Calculated properties

Y2Pd12Ga7 (P-3) by r2SCAN meta-GGA -> Fermi-level DOS projected onto Y 4d orbitals (per eV per Y atom) 0.94, Fermi-level DOS projected onto Pd 4d orbitals (per eV per Pd atom) 0.26, Fermi-level DOS projected onto Ga 4s orbitals (per eV per Ga atom) 0.070, Fermi-level DOS projected onto Ga 4p orbitals (per eV per Ga atom) 0.42
AlInAg₂Se₄ (I4̄) by PET-OMAD-S+D3(BJ) (machine-learned potential) (remark: without LO-TO splitting) -> top zone-centre optical mode 354 cm-1
Rh₅Mg₂B₄ (Fmmm) by r2SCAN meta-GGA -> B quadrupolar coupling constant C_Q (absolute value) 0.984 MHz, B NQR frequency ν_NQR (highest line) 0.546 MHz
FeY₃O₆ (Cmc2₁), calculated at 600 K by r²SCAN+U -> median phonon mean free path for heat conduction 21 nm, v_median of heat-carrying phonons 3.3 km/s, median relaxation time of heat-carrying phonons 4.9 ps
zinc orthostannate (001) [Imma] [spinel (100)] grown on cadmium tin arsenide (100) [I4̄2d] by r²SCAN+rVV10 -> shortest interfacial contact distance 1.86 Å
Hf₂BaN₃ (Immm) by r2SCAN meta-GGA -> electron occupation of the 5p subshell per barium atom 5.9, Ba 5p-band center vs. E_F (occupied states) -13.74 eV, electron occupation of the 5d subshell per hafnium atom 2.2, Hf 5d-band center vs. E_F (occupied states) -4.41 eV, electron occupation of the 2p subshell per nitrogen atom 4.2, N 2p-band center vs. E_F (occupied states) -4.44 eV
Sn₂Pd₅La (Immm) by r2SCAN meta-GGA -> density of states at the Fermi level with spin-orbit coupling 0.60 per eV per atom
AuPd₅Y₂ (I4/mmm) by r2SCAN meta-GGA -> optical absorption per unit volume of a small spherical particle in water between 400 and 700 nm 9.6 μm²/μm³, optical absorption per unit volume of a small spherical particle in water between 700 and 1350 nm 2.8 μm²/μm³